Simulation summary

| Crystal | Symmetry | Case | Theory | Remark | Result |
|---|---|---|---|---|---|
| vanadium iridium boride VIrB3 | No. 63 | - | DFT (r2SCAN) | - | field gradient Vzz (V) 1.60 ×10²¹ V/m²; field gradient's asymmetry (V) 0.23; quadrupole coupling size (V) 2.02 MHz; highest NQR line (V) 0.430 MHz |
| CrMnFe14 | Cmmm | - | DFT (r2SCAN) | - | nearest neighbours (Fe–Fe) 2.44 Å; nearest neighbours (Cr–Fe) 2.49 Å; nearest neighbours (Mn–Fe) 2.49 Å |
| olivine-type LiScGeO4 | - | CB electrons | HSE06 + spin-orbit coupling | - | Seebeck coefficient at 900 K (doping 1e+18 per cm³) -568 μV/K; Seebeck coefficient at 900 K (doping 1e+19 per cm³) -371 μV/K; Seebeck coefficient at 900 K (doping 1e+20 per cm³) -186 μV/K; Seebeck coefficient at 900 K (doping 1e+21 per cm³) -62 μV/K |
| Bi2Cu2HfO4Se2 | No. 139 | - | r²SCAN shifted to the HSE06 gap + spin-orbit coupling | - | calculated onset above band gap 0.33 eV; onset of direct absorption at 10 per μm 1.83 eV; direct absorption at 589 nm 34 per μm; efficiency of an ideal solar cell 0.5 μm thick by direct absorption 21.7 % |
| NiS(11-20) deposited on Li3NbO4(110) | - | - | r²SCAN+rVV10 | this method failed a lab check: work of separation | work of separation 0.65 J/m² |
| KTaO3(110)/LaTaO4(001) junction, coincidence cell 2 | - | - | r²SCAN+rVV10 with HSE06 band edges | - | valence offset (film less substrate) -0.990 eV; conduction offset (film less substrate) -2.56 eV |
| La2W3O12 | C2/c | at 600 K | DFT (r2SCAN) | - | lattice thermal conductivity 1.1 W/(m K); isotopically pure lattice thermal conductivity 1.1 W/(m K); lattice thermal conductivity in 100 nm grains 1.1 W/(m K); lattice thermal diffusivity 0.45 mm²/s; isochoric heat capacity 2.48 MJ/(m³ K); heat capacity weighted anharmonic linewidth percent of frequency 6.1 |
| beryllium zinc sulfide BeZnS2 | No. 122 | - | GLLB-SC | - | hole mass (harmonic mean over directions) 0.487 m_e |